- Ir4PdCu4Ba7O24 (Cmm2): r2SCAN+U total magnetic moment 0.00 μB per formula unit